DFT results

PBEsol predicts that SrCa2Ga4O9 (R32, No. 155) (on the lattice of SrCa2In4O9) has a mean electron effective mass of 0.25 m_e.
HSE06 predicts that C14H10CdN12S2 (P21/c) has a calculated least direct gap of 3.28 eV and a calculated band gap with spin-orbit coupling of 3.24 eV.